Calculations on B6Fe3Ni20 (space group #225) with r2SCAN yield a convex hull distance ΔE_hull of 0.0 meV per atom, an E_coh per atom of 5.21 eV/atom, an electronic density of states at the Fermi level N(E_F) of 0.52 per eV per atom, a bare linear specific-heat coefficient γ_b of 36.0 mJ/(mol K²) and a crystallographic density D_x of 8.37 g/cm³.

With r2SCAN, we obtain for AgTa3 (space group #65) a convex hull distance ΔE_hull of 125 meV per atom, an E_coh per atom of 6.57 eV/atom, an electronic density of states at the Fermi level N(E_F) of 0.75 per eV per atom, a bare linear specific-heat coefficient γ_b of 7.04 mJ/(mol K²), a crystallographic density D_x of 15.22 g/cm³ and an E_form (SOC) of 0.119 eV/atom.

Calculations on the (10-10) surface of Ti6N2O (space group P-31m) (4.5 Å film) with PBEsol+DMFT yield a γ_el of 15.570 mJ/(mol K²).

Calculations on Cu5In2Sr (space group #71) with r2SCAN yield a convex hull distance ΔE_hull of 187 meV per atom, an E_coh per atom of 3.30 eV/atom, an electronic density of states at the Fermi level N(E_F) of 0.34 per eV per atom, a bare linear specific-heat coefficient γ_b of 6.48 mJ/(mol K²) and a crystallographic density D_x of 7.16 g/cm³.

With r2SCAN, we obtain for Au4ScYZn2 (space group #166) a convex hull distance ΔE_hull of 58 meV per atom, an E_coh per atom of 3.75 eV/atom, an electronic density of states at the Fermi level N(E_F) of 0.44 per eV per atom, a bare linear specific-heat coefficient γ_b of 8.32 mJ/(mol K²), a crystallographic density D_x of 11.72 g/cm³ and an E_form (SOC) of -0.672 eV/atom.

With r2SCAN+U, we obtain for Ag2CuFeF7 (space group C2/c) an isochoric heat capacity C_V at T = 50 K of 75 J/(mol K), an isochoric heat capacity C_V at T = 100 K of 143 J/(mol K), an isochoric heat capacity C_V at T = 200 K of 213 J/(mol K), an isochoric heat capacity C_V at T = 298 K of 241 J/(mol K), an isochoric heat capacity C_V at T = 600 K of 265 J/(mol K) and an isochoric heat capacity C_V at T = 1000 K of 271 J/(mol K).

Calculations on AsSiZr (space group #62) with r2SCAN yield a convex hull distance ΔE_hull of 91 meV per atom, an E_coh per atom of 5.21 eV/atom, an electronic density of states at the Fermi level N(E_F) of 0.45 per eV per atom, a bare linear specific-heat coefficient γ_b of 3.21 mJ/(mol K²) and a crystallographic density D_x of 5.92 g/cm³.

Calculations on AlGaNb2 (space group #11) with r2SCAN yield a convex hull distance ΔE_hull of 80 meV per atom, an E_coh per atom of 5.20 eV/atom, an electronic density of states at the Fermi level N(E_F) of 0.25 per eV per atom, a bare linear specific-heat coefficient γ_b of 2.40 mJ/(mol K²) and a crystallographic density D_x of 7.05 g/cm³.

With r2SCAN, we obtain for AgO6PuRh (space group #15) a convex hull distance ΔE_hull of 94 meV per atom, an E_coh per atom of 4.63 eV/atom, an electronic density of states at the Fermi level N(E_F) of 0.34 per eV per atom, a bare linear specific-heat coefficient γ_b of 7.20 mJ/(mol K²), a crystallographic density D_x of 7.89 g/cm³ and an E_form (SOC) of -1.523 eV/atom.

Calculations on S6Si2Ti (space group #162) with PBEsol+DMFT yield a γ_el of 0.603 mJ/(mol K²).

With PBEsol+DMFT, we obtain for Hf2N3V(10-10) (space group #164) (d_slab = 8.1 Å) a γ_el of 8.328 mJ/(mol K²).

Calculations on C4Cr3Nb (space group #42) with PBEsol+DMFT yield a γ_el of 9.864 mJ/(mol K²).

Calculations on OSc3Sn (space group #127) with r2SCAN yield an isochoric heat capacity C_V at T = 50 K of 24.0 J/(mol K), an isochoric heat capacity C_V at T = 100 K of 63.5 J/(mol K), an isochoric heat capacity C_V at T = 200 K of 100.5 J/(mol K), an isochoric heat capacity C_V at T = 298 K of 112.5 J/(mol K), an isochoric heat capacity C_V at T = 600 K of 121.5 J/(mol K) and an isochoric heat capacity C_V at T = 1000 K of 123.5 J/(mol K).

With r2SCAN+rVV10, we obtain for Sr2CaTe3 (space group P-3m1) an isochoric heat capacity C_V at T = 50 K of 75.0 J/(mol K), an isochoric heat capacity C_V at T = 100 K of 121.8 J/(mol K), an isochoric heat capacity C_V at T = 200 K of 141.6 J/(mol K), an isochoric heat capacity C_V at T = 298 K of 145.8 J/(mol K), an isochoric heat capacity C_V at T = 600 K of 148.8 J/(mol K) and an isochoric heat capacity C_V at T = 1000 K of 149.4 J/(mol K).

With PBEsol+DMFT, we obtain for Ag4CuNi4 (space group #12) a γ_el of 52.803 mJ/(mol K²).

With PBEsol+DMFT, we obtain for V2CSb (space group P63/mmc) a γ_el of 13.112 mJ/(mol K²).